Calculated properties

NiInGe (nickel indium germanide) (space group Cmce) by r2SCAN meta-GGA -> V/N 17 Å3/atom
Ga-1212 (Sr2YCu2GaO7), at 600 K by r2SCAN meta-GGA -> frequency below which phonons contribute 50% of κL 72 1/cm, frequency below which phonons contribute 90% of κL 486 1/cm
Ge2TeS (space group R3m) by HSE06 hybrid DFT -> theoretical Eg (direct) 0.97 eV, theoretical electronic band gap Eg with SOC included 0.70 eV
ZnB2C8N8 (space group P-3m1) by r²SCAN+rVV10 -> B quadrupolar coupling constant CQ (absolute value) 0.172 MHz, highest pure quadrupole resonance frequency of boron 0.086 MHz